Computed values

- AuIrLaGe₂ (space group P4/nmm, No. 129): r2SCAN energy above the ground-state hull 0.0 meV/atom, cohesive energy per atom 5.25 eV atom⁻¹, total DOS at the Fermi energy 0.49 per eV per atom, Sommerfeld parameter γ from the bare DOS at EF 5.70 mJ/(mol K²), density 11.24 g/cm3, DFT+SOC formation energy -0.800 eV atom⁻¹